r²SCAN shifted to the HSE06 gap + SOC predicts that Ba2SrI6 (P-62m) has a threshold energy for direct absorption of 1 per micrometer of 4.33 eV, a computed absorption onset relative to the band gap of 0.96 eV, a threshold energy for direct absorption of 10 per micrometer of 4.99 eV, a direct optical absorption coefficient α at λ = 589 nm of 0.00 per μm and a theoretical maximum power conversion efficiency of a 0.5 μm thick solar cell from direct absorption of 0.3 %. r²SCAN+U shifted to the HSE06 gap gives monoclinic Mn3Fe(PO4)4 (Cm, No. 8) a threshold energy for direct absorption of 1 per micrometer of 2.92 eV, a computed absorption onset relative to the band gap of 0.00 eV, a threshold energy for direct absorption of 10 per micrometer of 3.93 eV, a direct optical absorption coefficient α at λ = 589 nm of 0.00 per μm and a theoretical maximum power conversion efficiency of a 0.5 μm thick solar cell from direct absorption of 5.5 %. r²SCAN shifted to the HSE06 gap gives trigonal RaSr2O3 (P-3m1, No. 164) a threshold energy for direct absorption of 1 per micrometer of 4.04 eV, a computed absorption onset relative to the band gap of 0.04 eV, a threshold energy for direct absorption of 10 per micrometer of 5.00 eV, a direct optical absorption coefficient α at λ = 589 nm of 0.00 per μm and a theoretical maximum power conversion efficiency of a 0.5 μm thick solar cell from direct absorption of 0.0 %. r²SCAN+rVV10 shifted to the HSE06 gap gives CsHfPS5 (P-1) a threshold energy for direct absorption of 1 per micrometer of 3.30 eV, a computed absorption onset relative to the band gap of 0.32 eV, a threshold energy for direct absorption of 10 per micrometer of 3.48 eV, a direct optical absorption coefficient α at λ = 589 nm of 0.00 per μm and a theoretical maximum power conversion efficiency of a 0.5 μm thick solar cell from direct absorption of 2.2 %. r²SCAN+rVV10 shifted to the HSE06 gap predicts that monoclinic Rb2InNpBr6 (P21/c, No. 14) has a threshold energy for direct absorption of 1 per micrometer of 3.62 eV, a computed absorption onset relative to the band gap of 0.29 eV, a threshold energy for direct absorption of 10 per micrometer of 4.41 eV, a direct optical absorption coefficient α at λ = 589 nm of 0.00 per μm and a theoretical maximum power conversion efficiency of a 0.5 μm thick solar cell from direct absorption of 0.6 %. r²SCAN shifted to the HSE06 gap gives tetragonal MgCdS2 (I-42d, No. 122) a threshold energy for direct absorption of 1 per micrometer of 3.26 eV, a computed absorption onset relative to the band gap of 0.04 eV, a threshold energy for direct absorption of 10 per micrometer of 4.22 eV, a direct optical absorption coefficient α at λ = 589 nm of 0.00 per μm and a theoretical maximum power conversion efficiency of a 0.5 μm thick solar cell from direct absorption of 2.4 %. r²SCAN+rVV10 shifted to the HSE06 gap predicts that orthorhombic titanium oxyfluoride (TiOF2) (C2221, No. 20) has a threshold energy for direct absorption of 1 per micrometer of 5.07 eV, a computed absorption onset relative to the band gap of 0.03 eV, a threshold energy for direct absorption of 10 per micrometer of 5.09 eV, a direct optical absorption coefficient α at λ = 589 nm of 0.00 per μm and a theoretical maximum power conversion efficiency of a 0.5 μm thick solar cell from direct absorption of 0.0 %. r²SCAN+rVV10 shifted to the HSE06 gap predicts that monoclinic C8H11N3O4 (P21, No. 4) has a threshold energy for direct absorption of 1 per micrometer of 4.03 eV, a computed absorption onset relative to the band gap of 0.10 eV, a threshold energy for direct absorption of 10 per micrometer of 4.03 eV, a direct optical absorption coefficient α at λ = 589 nm of 0.00 per μm and a theoretical maximum power conversion efficiency of a 0.5 μm thick solar cell from direct absorption of 0.0 %. r²SCAN shifted to the HSE06 gap predicts that orthorhombic BiAlGeO5 (Pbam, No. 55) has a threshold energy for direct absorption of 1 per micrometer of 4.34 eV, a computed absorption onset relative to the band gap of 1.04 eV, a threshold energy for direct absorption of 10 per micrometer of 4.80 eV, a direct optical absorption coefficient α at λ = 589 nm of 0.00 per μm and a theoretical maximum power conversion efficiency of a 0.5 μm thick solar cell from direct absorption of 0.0 %. r²SCAN+U shifted to the HSE06 gap predicts that orthorhombic LiCoP3O9 (P212121, No. 19) has a threshold energy for direct absorption of 1 per micrometer of 6.16 eV, a computed absorption onset relative to the band gap of 1.25 eV, a threshold energy for direct absorption of 10 per micrometer of 7.75 eV, a direct optical absorption coefficient α at λ = 589 nm of 0.00 per μm and a theoretical maximum power conversion efficiency of a 0.5 μm thick solar cell from direct absorption of 0.0 %. r²SCAN+rVV10 shifted to the HSE06 gap gives H3BO3 (P32) a threshold energy for direct absorption of 1 per micrometer of 9.16 eV, a computed absorption onset relative to the band gap of 0.98 eV, a threshold energy for direct absorption of 10 per micrometer of 9.72 eV, a direct optical absorption coefficient α at λ = 589 nm of 0.00 per μm and a theoretical maximum power conversion efficiency of a 0.5 μm thick solar cell from direct absorption of 0.0 %. r²SCAN+rVV10 shifted to the HSE06 gap gives triclinic C6H6AgN3O5 (P-1, No. 2) a threshold energy for direct absorption of 1 per micrometer of 3.65 eV, a computed absorption onset relative to the band gap of 0.51 eV, a threshold energy for direct absorption of 10 per micrometer of 4.37 eV, a direct optical absorption coefficient α at λ = 589 nm of 0.00 per μm and a theoretical maximum power conversion efficiency of a 0.5 μm thick solar cell from direct absorption of 0.9 %. r²SCAN shifted to the HSE06 gap predicts that trigonal Rb2W3O9(TeO3) (P31c, No. 159) has a threshold energy for direct absorption of 1 per micrometer of 4.21 eV, a computed absorption onset relative to the band gap of 0.09 eV, a threshold energy for direct absorption of 10 per micrometer of 4.95 eV, a direct optical absorption coefficient α at λ = 589 nm of 0.00 per μm and a theoretical maximum power conversion efficiency of a 0.5 μm thick solar cell from direct absorption of 0.0 %. r²SCAN+rVV10 shifted to the HSE06 gap gives triclinic C12H11BrN2O (P-1, No. 2) a threshold energy for direct absorption of 1 per micrometer of 4.09 eV, a computed absorption onset relative to the band gap of 0.06 eV, a threshold energy for direct absorption of 10 per micrometer of 4.13 eV, a direct optical absorption coefficient α at λ = 589 nm of 0.00 per μm and a theoretical maximum power conversion efficiency of a 0.5 μm thick solar cell from direct absorption of 0.0 %. r²SCAN+U shifted to the HSE06 gap predicts that MnSnF4 (C2/c) has a threshold energy for direct absorption of 1 per micrometer of 4.90 eV, a computed absorption onset relative to the band gap of 0.85 eV, a threshold energy for direct absorption of 10 per micrometer of 5.14 eV, a direct optical absorption coefficient α at λ = 589 nm of 0.00 per μm and a theoretical maximum power conversion efficiency of a 0.5 μm thick solar cell from direct absorption of 0.0 %. r²SCAN+rVV10 shifted to the HSE06 gap predicts that monoclinic HgB2F6 (C2/c, No. 15) has a threshold energy for direct absorption of 1 per micrometer of 3.85 eV, a computed absorption onset relative to the band gap of 0.11 eV, a threshold energy for direct absorption of 10 per micrometer of 4.38 eV, a direct optical absorption coefficient α at λ = 589 nm of 0.00 per μm and a theoretical maximum power conversion efficiency of a 0.5 μm thick solar cell from direct absorption of 0.2 %.